First-principles data

At the rev-vdW-DF2 level, Li$_2$ZrP$_2$ [P$\bar{3}$m1, no. 164] shows a conventional cell volume of 84.05 Å³ and a number of formula units Z of 1.

At the HSE level, Sr5N2Se2 [C2/m] shows a volume of the unit cell of 476.6 Å³, a number of formula units Z of 2 and a volume per atom of 26.48 Å³.

At the r²SCAN level, Ta$_6$ReCo$_6$ [R$\bar{3}$m, no. 166] shows a unit cell volume (hexagonal axes, 39 atoms) of 545.2 Å³ and a volume per atom of 13.98 Å³.

According to PET-OMat-S (machine-learned potential), rock-salt CdTe [Fm-3m] has a cell volume (Z = 4) of 230.9 Å³ and a volume per atom of 28.87 Å³.

At the MACE-MPA-0 (machine-learned potential) level, SnRuSr₂O₆ [C2/m] shows a unit-cell volume of 265.4 Å³ and a number of atoms in the cell of 20.

According to rev-vdW-DF2, ZrOS [P3m1, no. 156] has a unit-cell volume of 51.30 Å³ and a number of atoms in the cell of 3.

According to PET-MAD-S 1.6+D3(BJ) (machine-learned potential), CaIn$_2$Te$_2$S$_2$ [C2, no. 5] has a cell volume V of 403.9 Å³ and a number of atoms in the cell of 14.

At the PET-OMAD-S+D3(BJ) (machine-learned potential) level, NaAgO [I4/mmm, no. 139] shows a conventional cell volume of 389.3 Å³ and a number of formula units Z of 8.